formula	symmetry	method	result
BaNiGe	Pnma	r2SCAN+rVV10	cell volume 296.7 Å³; number of formula units Z 4
Mg7SnO8	R-3m	PBEsol	cell volume (hexagonal axes, 48 atoms) 482.3 Å³; volume per atom 10.05 Å³
In2Bi	P6/mmm	PBEsol	cell volume 85.59 Å³; number of atoms in the cell 3; volume per atom 28.53 Å³
Ba3Sr2CaF6	C2/m	r²SCAN	cell volume (Z = 2) 664.2 Å³
A15 Nb3Bi	-	PBE	cell volume 155.0 Å³; number of atoms in the cell 8; volume per atom 19.38 Å³
MgSn3	Pm-3m	r²SCAN	cell volume 102.0 Å³; number of atoms in the cell 4; volume per atom 25.50 Å³
Ta2CuAl	I4/mmm	r²SCAN	cell volume (Z = 2) 125.0 Å³
Sc2InAl	P4/mmm	r²SCAN	cell volume 83.20 Å³; number of formula units Z 1
SnGe2C	Pmm2	r²SCAN	cell volume 76.58 Å³; number of atoms in the cell 4
NaTi2BiO6	R3	MACE-MPA-0 (machine-learned potential)	cell volume (hexagonal axes) 363.4 Å³; number of formula units Z 3; volume per atom 12.11 Å³
rock-salt RbCl	Fm-3m	r²SCAN	cell volume 289.4 Å³; number of formula units Z 4
ordered MgSi0.25Ge0.75N2	P1	PBE	cell volume (16 atoms) 189.1 Å³; volume per atom 11.82 Å³
YInGe2O7	C2	r2SCAN+rVV10+SOC	cell volume 292.2 Å³; number of atoms in the cell 22
CsSrSb	P6_3/mmc	PBEsol+D3	cell volume 218.8 Å³; number of atoms in the cell 6; volume per atom 36.47 Å³
UVB4	Pbam	r²SCAN	cell volume 241.2 Å³; number of formula units Z 4; volume per atom 10.05 Å³
SrPt2Zn3	P6/mmm	PBEsol	cell volume 108.1 Å³; number of atoms in the cell 6; volume per atom 18.01 Å³
Ti4GaC2	P63/mmc	r²SCAN	cell volume 188.0 Å³; number of atoms in the cell 14
HfTaSe4	C2/m	PBE+D3(BJ)	cell volume (12 atoms) 268.8 Å³
SrSm2S2F4	P-4m2	r²SCAN	cell volume 157.3 Å³; number of formula units Z 1; volume per atom 17.48 Å³
Cr2SiO4	Fddd	vdW-DF3-opt2	cell volume (56 atoms) 603.7 Å³
FePd	R-3m	SevenNet-l3i5 (machine-learned potential)	cell volume (hexagonal axes, Z = 3) 84.60 Å³
Y2ScAlO6	R-3	PBEsol	cell volume (hexagonal axes, 30 atoms) 337.5 Å³
Pb2LaNbO6	I4/m	HSE06	cell volume (Z = 2) 305.7 Å³
HfSi2C3	P3m1	PBEsol	cell volume 72.80 Å³; number of formula units Z 1; volume per atom 12.13 Å³
MgAl2Se3S	Cm	PBEsol	cell volume 335.6 Å³; number of formula units Z 2; volume per atom 23.97 Å³
CaMgSeS	Amm2	MACE-MPA-0 (machine-learned potential)	cell volume (16 atoms) 391.3 Å³; volume per atom 24.46 Å³
SrAl3Si	I4mm	r²SCAN	cell volume 212.1 Å³; number of atoms in the cell 10; volume per atom 21.21 Å³
Y3In2Ga2	C2/m	r²SCAN	cell volume 349.4 Å³; number of formula units Z 2
Cs2CuNbSe4	Fddd	PBEsol	cell volume 2085 Å³; number of atoms in the cell 64
alpha-Mg3Sb2	-	r²SCAN	cell volume (5 atoms) 130.9 Å³
SrPtCu	P-6m2	vdW-DF-C09	cell volume (Z = 1) 65.56 Å³
FeCoB	Fmmm	PBEsol	cell volume 204.4 Å³; number of atoms in the cell 24